1. rhombohedral Li2SiTeO6 in #146: DFT (LDA) mean electron mass 0.67 electron masses